Calculated properties

| formula | space group | observed | method | remark | result |
|---|---|---|---|---|---|
| tetragonal TaO$_{2}$ (110)/orthorhombic Ca$_{3}$SiO (110) interface | - | - | r2SCAN+rVV10 | - | shortest distance across 2.22 Å; interface dipole 1.60 eV |
| TlYCl$_{4}$ (thallium yttrium chloride) | C2/c | - | r2SCAN+rVV10 shifted to the HSE06 gap | - | onset of direct absorption at 1 per μm 5.11 eV; calculated onset above band gap 0.17 eV; onset of direct absorption at 10 per μm 5.48 eV; direct absorption at 589 nm 0.00 per μm; efficiency of an ideal solar cell 0.5 μm thick by direct absorption 0.0 % |
| tetragonal ZrSiSe (001)/tetragonal Sr$_{4}$As$_{2}$O (001) interface | - | - | r2SCAN+rVV10 | this method failed a lab check: work of separation | work of separation 0.55 J/m² |
| Hf-Nb-Mo compound HfNbMo$_{2}$ | Fm$\bar{3}$m | - | r2SCAN | - | plasma frequency 7.95 eV; rms Fermi velocity 6.12 ×10⁵ m/s; resistivity times mean free path 5.22 ×10⁻¹⁶ Ω m² |
| ZnCdBa$_{2}$O$_{2}$Se$_{2}$ | P3m1 | - | r2SCAN | - | nearest neighbours (Zn–O) 1.88 Å; nearest neighbours (Cd–O) 2.13 Å; nearest neighbours (Ba–O) 2.56 Å; nearest neighbours (Zn–Se) 2.59 Å; nearest neighbours (Cd–Se) 2.67 Å |
| RbZnBe3F9 | P-6c2 | - | HSE06 | - | calculated least direct gap 8.82 eV; calculated band gap with spin-orbit coupling 8.81 eV |
| Sc-Ru-Au compound Sc$_{3}$Ru$_{2}$Au | P4/mmm | - | SCAN+rVV10 | - | volume 16.9 Å³ per atom |
| ZnCl$_{2}$ (zinc chloride) | Pna2$_{1}$ | density 2.98 g/cm³ (δ, calculated from lattice parameters); ZnCl2 (phase not stated): cohesive energy 2.73 eV per atom (heats of formation) | r2SCAN+rVV10 | - | energy above hull 0.0 meV/atom; cohesive energy 2.86 eV/atom; density 3.12 g/cm³ |